First-principles data

We ran r2SCAN+DMFT on the frontier bands at 600 K, paramagnetic on rhombohedral V₆Ta₂La₃SrNa₄O₂₄ in #155 (bands: r2scan, kelvin: 600) and found that its paramagnetic DMFT energy gap in a low-energy model of the frontier bands is 0.0 eV and its long-lived local moment along one axis from paramagnetic DMFT on the frontier bands is 0.5 Bohr magnetons.